Computed values

| Crystal | Space group | Theory | Remark | Net moment [μB/formula unit] |
|---|---|---|---|---|
| WFe4 | I4/mmm | DFT (PBEsol) | another spin order may be lower | 8.33 |
| ZnInGaS4 | P3m1, #156 | r2SCAN+rVV10 | - | 0.00 |
| Li2Cr2B4O9(OH)3 | Pc, #7 | r2SCAN+U | - | 0.00 |
| L21 MnRh2Sn | - | DFT (r2SCAN) | other calculations of this phase find no net moment | 5.05 |
| TbFe4Au | F-43m, #216 | PBEsol+SOC | another spin order may be lower | 15.06 |
| AuInS2 | R-3m | r2SCAN+rVV10 | - | 0.00 |
| CoAu3In2 | Cm | HSEsol | another spin order may be lower | 1.78 |
| HfVO4 | C2/m, #12 | optB88-vdW | - | 1.00 |